DFT results

Within HSE06 (with PBE's spin-orbit coupling added), Cs2KBiBr6 in I4/m (gap: HSE06, wavelength: 805, thickness: 500) is found to have a calculated excess of the least direct gap over the band gap with spin-orbit coupling of 0.00 eV.
HgInTeCl3 in P21/m (gap: HSE06, wavelength: 589, thickness: 500) was studied in HSE06 (with PBE's spin-orbit coupling added), where its calculated excess of the least direct gap over the band gap with spin-orbit coupling equals 0.12 eV.